Computed values

triclinic Bi4O7 (space group No. 2) was studied in G0W0@r2SCAN, where its calculated least direct gap by G0W0, before the exciton equals 2.51 eV.